Computed values

Task: estimate the r2SCAN+rVV10 result for HfVTe4 [P2/m].
Answer: distance to the convex hull 66 meV atom⁻¹, cohesive energy Ec 4.30 eV per atom, density of states at the Fermi energy 0.34 per eV per atom, γ_bare 4.80 mJ/(mol K²), D_calc 7.27 g/cm3 and formation energy per atom including spin-orbit coupling -0.701 eV per atom

Task: estimate the PBEsol+DMFT result for Nb [Im-3m].
Answer: Sommerfeld coefficient 3.918 mJ/(mol K²)
When it is measured, the Sommerfeld coefficient is 7.8 mJ/(mol K²) (bcc).

Q: What does DFT-r2SCAN give for ScZrGa2 [Amm2]?
A: The distance to the convex hull is 19 meV atom⁻¹, the cohesive energy Ec is 4.53 eV per atom, the density of states at the Fermi energy is 0.69 per eV per atom, the γ_bare is 6.52 mJ/(mol K²) and the D_calc is 5.86 g/cm3.

Q: What does PBEsol+DMFT give for Cd2SnCuS4 [Imm2]?
A: The Sommerfeld coefficient is 9.256 mJ/(mol K²).

Task: estimate the DFT-r2SCAN result for Sc6AgAl3 [P2_1/m].
Answer: distance to the convex hull 41 meV atom⁻¹, cohesive energy Ec 4.12 eV per atom, density of states at the Fermi energy 0.63 per eV per atom, γ_bare 15.0 mJ/(mol K²) and D_calc 3.70 g/cm3

Q: What does DFT-r2SCAN give for amorphous Fe72B20Co8 (remark: a learned potential made the glass)?
A: The phonon entropy at room temperature is 3.01 k_B per atom and the ZPVE is 48.9 meV atom⁻¹.

Q: What does DFT-r2SCAN give for Ba2Sr2Cu3CoO12 [Pm]?
A: The distance to the convex hull is 156 meV atom⁻¹, the cohesive energy Ec is 4.51 eV per atom, the density of states at the Fermi energy is 0.49 per eV per atom, the γ_bare is 23.2 mJ/(mol K²) and the D_calc is 6.30 g/cm3.

Task: estimate the DFT-r2SCAN result for FeNiPdPt [I-4m2].
Answer: distance to the convex hull 37 meV atom⁻¹, cohesive energy Ec 4.97 eV per atom, density of states at the Fermi energy 0.93 per eV per atom, γ_bare 8.76 mJ/(mol K²), D_calc 12.89 g/cm3 and formation energy per atom including spin-orbit coupling -0.193 eV per atom

Task: estimate the r2SCAN, harmonic result for CaNiO3 [Cmcm].
Answer: ω_upper/ω_lower of the lowest phonon gap (r2SCAN, 1 if none) 1, r2SCAN ZPE 73.1 meV atom⁻¹, vibrational entropy S_vib at 298 K (r2SCAN) 74.5 J/(mol K) and r2SCAN harmonic volumetric specific heat at 298 K 3.07 MJ/(m³·K)

Q: What does DFT-r2SCAN give for BiGaO3 [R3c]?
A: The softest optical mode frequency at q = 0 (negative if unstable) is 84.42 cm-1, the average linear thermal expansion coefficient at room temperature is 9.150 ppm/°C, the Gruneisen gamma at room temperature is 1.177, the isobaric heat capacity at room temperature is 102.25 J/(mol K) and the entropy (298.15 K) is 115.05 J/(mol K).

Task: estimate the r2SCAN, harmonic result for Sc5Ta2N8 [C2/m].
Answer: ω_upper/ω_lower of the lowest phonon gap (r2SCAN, 1 if none) 1, r2SCAN ZPE 71.3 meV atom⁻¹ and vibrational entropy S_vib at 298 K (r2SCAN) 246 J/(mol K)

Task: estimate the DFT-r2SCAN result for BaGdF5 [C2/c].
Answer: constant-volume heat capacity at 50 K 36.4 J/(mol K), constant-volume heat capacity at 100 K 86.8 J/(mol K), constant-volume heat capacity at 200 K 139.3 J/(mol K), constant-volume heat capacity at 298 K 156.8 J/(mol K), constant-volume heat capacity at 600 K 170.1 J/(mol K) and constant-volume heat capacity at 1000 K 172.9 J/(mol K)